formula; space group; method; result
RhPd2Pt; P4/mmm; r2SCAN; heat of formation 0.0 eV atom⁻¹
VCr8(210) surface; I4/mmm; r2SCAN; E_surf 2.8 J m-2